tetragonal Nb5O2 (I4/mmm) was studied in r2SCAN+D3(BJ), where its volume equals 13.9 Å³ per atom.

tetragonal Zn11Zr (I41/amd) was studied in r2SCAN meta-GGA, where its reflectance (450 nm) equals 67 %, its reflectance (550 nm) equals 63 %, its reflectance (633 nm) equals 61 % and its reflectance (650 nm) equals 60 %.

monoclinic PrKGeSe4 (P21) was studied in r2SCAN+rVV10 and r2SCAN (remark: signs depend on the cell's orientation), where its piezoelectric stress coefficient (e14) equals -0.01 C/m², its piezoelectric stress coefficient (e16) equals 0.03 C/m², its piezoelectric stress coefficient (e21) equals -0.12 C/m², its piezoelectric stress coefficient (e22) equals -0.43 C/m², its piezoelectric stress coefficient (e23) equals 0.08 C/m² and its piezoelectric stress coefficient (e25) equals 0.00 C/m².

Y2Pt4CuAs3 (P-4m2) was studied in r2SCAN meta-GGA, where its energy of formation equals -0.83 eV per atom.

Within r2SCAN meta-GGA, AlZr4N3 (P63/mmc) is found to have a phonon-limited resistivity at 300 K along the best direction in r2SCAN of 57.93 μΩ cm.

Within r2SCAN+rVV10, a freestanding sheet of monoclinic NiMg2Br6 (C2/m) (1 ML) is found to have a cleavage energy of 0.20 J/m².

Within DFT (PBEsol), Ca2MgNBi (P4/mmm) is found to have a volume of 20.8 Å³ per atom.

rhombohedral ordered Hf0.25Zr0.75Mn2 (R3m) was studied in r2SCAN meta-GGA, where its volume equals 16.4 Å³ per atom.

zinc blende HgSe (-3% equibiaxial strain in (111), other strain components zero) was studied in r2SCAN meta-GGA, where its energy relative to the unstrained cell equals 20.38 meV/atom and its mean in-plane stress, positive in tension equals -3.848 GPa.

Within r2SCAN+rVV10, tetragonal Mn2B is found to have a net moment of 0.02 μB per atom.

Within r2SCAN+rVV10, monoclinic GaSbSe (Cm) is found to have a calculated band gap of 1.40 eV.

orthorhombic NpBPO (Pmc21) was studied in r2SCAN meta-GGA, where its largest spin moment within a sphere equals 3.38 μB and its best other order less best altermagnet equals -63 meV per magnetic atom.

A Fe_Al center in O-Al-Hf glass (25 at.% Al and 12.5 at.% Hf, balance O) (mean value for the sites sampled) was studied in HSE06 hybrid DFT (remark: this method missed its lab check; a learned potential made the glass), where its vertical level above valence band (charge -2 to -1) equals 3.65 eV and its vertical level below conduction band (charge -2 to -1) equals 2.12 eV.

Within r2SCAN meta-GGA, monoclinic Ru2VNbSb2 (Pm) is found to have a distance to the next valence band of 0.00 eV.

rhombohedral Y8AsP3S4 (R-3m) was studied in r2SCAN meta-GGA, where its field gradient Vzz (As) equals 1.19 ×10²¹ V/m², its field gradient's asymmetry (As) equals 0.00, its quadrupole coupling size (As) equals 8.91 MHz, its highest NQR line (As) equals 4.46 MHz, its field gradient Vzz (P) equals 0.62 ×10²¹ V/m² and its field gradient's asymmetry (P) equals 0.21.

Recoil-free γ-ray resonance absorption by antimony-121 in monoclinic RhY2Sb (P21/m) was studied in r2SCAN meta-GGA, where its isomer shift against InSb (Sb) equals 1.57 mm/s, its quadrupole coupling (Sb) equals 1.42 mm/s, its field gradient Vzz (Sb) equals -3.24 ×10²¹ V/m² and its field gradient's asymmetry (Sb) equals 0.04.